1. LaNi2Ge2 (space group I4/mmm): PBEsol volume of the unit cell (10 atoms) 169.2 Å³, volume per atom 16.92 Å³